Computed values

crystal	symmetry	theory	remark	heat of formation [eV atom⁻¹]
CsF3V	R3m	r2SCAN+U	-	-3.05
K2LiSbS4	I-42m	r2SCAN+rVV10	-	-1.05
Al4PdTi3	P4/mmm	r2SCAN	-	-0.56
CuNiSiSr	R3m	LDA	doubtful: it includes the strain energy of another functional's geometry	-0.42
Zr6FeSn2	P-62m	r2SCAN	-	-0.38
CuSn2Sb3	P3m1	r2SCAN	-	0.10
MgSc2Te6W	P21/m	r2SCAN+rVV10	-	-0.81
AgRh2Se4	Fd-3m	r2SCAN	-	-0.44
Cl6FeZr	P-31c	r2SCAN+U+rVV10	-	-1.76
Al3Rh2Ru	P-3m1	HSE06	-	-1.26
AsCuPbS3	Pmn21	HSE06, corrected for spin-orbit coupling	-	-0.34
Ge2N3Y	Cmce	r2SCAN	-	-0.73
Ru2CuAl	P4/mmm	optPBE-vdW	-	-0.12
SrCaS6	C2	r2SCAN	-	-1.17
BrH2La	R-3m	r2SCAN+rVV10	-	-1.28
InSnSr2	Fm-3m	r2SCAN	-	-0.60